DFT results

r2SCAN+rVV10 predicts that C8H10Br2 in C2/c has a unit cell volume of 820.8 Å³, a number of atoms in the cell of 80 and a volume per atom of 10.26 Å³.